AK13 run on ZnMg4S5 (R3m), under uniaxial strain of +0.75% in the [11-20] direction finished: directionally averaged hole effective mass (harmonic mean) = 0.859 m₀
HSE06+D3 run on ScAlCl6 (C2) finished: lowest optical phonon frequency at Γ (imaginary shown as negative) = 91.64 cm⁻¹
DFT (r2SCAN) run on Sn2Ga3CoY3 (P-62m) finished: Co spin moment magnitude (with SOC) = 0.83 μB, total spin moment M_spin with spin–orbit coupling (SOC) = 0.55 μB per formula unit
DFT (PBEsol) run on HfMgF6 (Fm-3m) finished: lowest optical phonon frequency at Γ (imaginary shown as negative) = 33.42 cm⁻¹, relative permittivity ε_r (electronic contribution, averaged over directions) = 1.984, direction-averaged n(0) = 1.408, birefringence Δn (n_e − n_o) = 0.000
DFT (r2SCAN) run on Zn3Pt4Sr2Ge (P-4m2) finished: 400–700 nm absorption cross section per volume of a sphere in water in the small-particle limit = 23 μm²/μm³, 700–1350 nm absorption cross section per volume of a sphere in water in the small-particle limit = 4.8 μm²/μm³
DFT (r2SCAN) run on CuPd3La2Sb4 (P-4m2) finished: per-atom electron population of the occupied Cu(3d) states = 9.8, barycentre of the filled part of the Cu 3d band referenced to the Fermi energy = -3.24 eV, per-atom electron population of the occupied Sb(5s) states = 1.6, barycentre of the filled part of the Sb 5s band referenced to the Fermi energy = -9.93 eV, per-atom electron population of the occupied Sb(5p) states = 3.5, barycentre of the filled part of the Sb 5p band referenced to the Fermi energy = -3.62 eV
r2SCAN with HSE06 band edges run on ZnMg4O5 (C2/m), Zn monovacancy, in the growth regime where the defect forms most readily (remark: further charges may be stable) finished: formation energy (charge +2, Fermi level at VBM) = 4.19 eV, formation energy (charge -1, Fermi level at VBM) = 4.55 eV, formation energy (charge -2, Fermi level at VBM) = 6.05 eV
hybrid DFT (HSE06) run on Cs2InCl5 (P4/mmm) finished: calculated band gap = 4.41 eV
DFT (r2SCAN) run on MoLi2NaF6 (R-3) finished: calculated band gap = 3.09 eV
r2SCAN+rVV10 run on Ba2GeBiAs (P21/m) finished: single-crystal elastic constant C44 = 15.6 GPa, single-crystal elastic constant C55 = 5.3 GPa, single-crystal elastic constant C66 = 10.5 GPa, single-crystal elastic constant C15 = -0.3 GPa, single-crystal elastic constant C25 = 0.4 GPa, single-crystal elastic constant C35 = 1.6 GPa
DFT (r2SCAN) run on (1 0 2)-oriented kesterite SnBeCu2Se4 surface, top layer half a plane of Se, then 2 Se, from the bulk band edges finished: surface EA = 4.88 eV
a dielectric-dependent hybrid + spin-orbit coupling run on β-Ga2O3/β-AlGaO3 heterojunction grown on β-AlGaO3(−201) finished: conduction-band edge of β-AlGaO3 above that of β-Ga2O3 = 0.870 eV, calculated bandgap of β-Ga2O3 = 5.244 eV, calculated bandgap of β-AlGaO3 = 6.335 eV